Calculated properties

When n-type carriers in β-BeO is calculated with HSE06 with spin–orbit coupling, the absolute Seebeck coefficient S(T = 300 K) at doping level N = 1e+18 cm⁻³ is -422 μV/K, the absolute Seebeck coefficient S(T = 300 K) at doping level N = 1e+19 cm⁻³ is -230 μV/K and the absolute Seebeck coefficient S(T = 300 K) at doping level N = 1e+20 cm⁻³ is -78 μV/K.
We ran r²SCAN+rVV10 on tetragonal Cs2PoBr4Cl2 (I4/mmm, #139) and found that its average partial charge on cesium by Bader partitioning is 0.87 e, its average partial charge on polonium by Bader partitioning is 1.76 e, its average partial charge on bromine by Bader partitioning is -0.56 e and its average partial charge on chlorine by Bader partitioning is -0.63 e.
When LaB4C4 (P-6m2) (+2.4% biaxial strain in the (0001) plane, other dimensions held) is calculated with MS2, the average DOS within approximately ±0.2 eV of the Fermi level is 0.398 states/eV per atom, the energy difference ΔE with respect to the unstrained lattice is 21.58 meV atom⁻¹ and the mean in-plane stress σ∥ (positive = tensile) is 12.05 GPa.
When the monoclinic ordered Mg0.5Cd0.5Te0.25Se0.75 (2 1 0) surface (C2, #5) is calculated with r²SCAN+rVV10, the E_surf is 0.5 J m⁻².
When the orthorhombic Fe2CoNi (1 1 0) surface (Pmmm, #47) (d_slab = 8.1 Å) is calculated with vdW-DF2, the average DOS within approximately ±0.2 eV of the Fermi level is 1.048 states/eV per atom, the spin polarisation of the electronic states near the Fermi level is -65.02 % and the largest atomic spin magnetic moment is 2.792 Bohr magnetons.
When monoclinic Co4InO8 (Cm, #8) is calculated with r²SCAN+U, the magnetic polarization J is 0.085 T.
When P on Se's site in β-InSe (P63/mmc) (in the growth that favours it most) is calculated with r²SCAN+rVV10 with HSE06 band edges, the E_form at the VBM (q = +1) is 2.02 eV, the E_form at the VBM (q = 0) is 1.34 eV and the E_form at the VBM (q = -1) is 1.57 eV.
When La3NbO7 (Pnma) is calculated with r²SCAN shifted to the HSE06 gap, the direct optical absorption onset E_onset at 1 μm⁻¹ is 4.74 eV, the computed energy difference ΔE (absorption onset minus band gap) is 0.26 eV, the direct optical absorption onset E_onset at 10 μm⁻¹ is 5.07 eV, the absorption coefficient at 589 nm from direct transitions is 0.00 per μm and the η_max of an ideal 0.5 μm thick solar cell (direct transitions only) is 0.0 %.